Computed values

Compound; Symmetry; Theory; Remark; Magnetic moment [μB/formula unit]
Ca₂BiVO₆; Cmc2₁, orthorhombic; r²SCAN+U; -; 0.00
CrRh2Sn; Fm-3m; r²SCAN; -; 4.10
NaW₂SbO₈; P1, triclinic; r²SCAN; -; 0.00
CaMn₄Al₈H; I4/mmm, tetragonal; r²SCAN; -; 0.00
cuprous ferrite (CuFeO₂); I4̄m2, tetragonal; HSE06; -; 0.00
Mn3Co4Zn; R-3m; HSE06; another spin order may be lower; 19.07
GeRuSiO₆; P2₁, monoclinic; r²SCAN; -; 0.06
LaZnGeH; P3m1; r²SCAN+rVV10; -; 0.00
Tl₂FeSe₂; Ibam, orthorhombic; HLE16; not the ground state; 4.0
Sc₃MnIn₂; P4/mmm, tetragonal; HSE06; "doubtful: the run may have ended in a false, metastable or unconverged electronic or spin state; another spin order may be lower"; 3.61
CoPt₈; I4/mmm, tetragonal; PBEsol+SOC; -; 3.75
InNbMoO7; P21/m; r²SCAN+rVV10; -; 0.00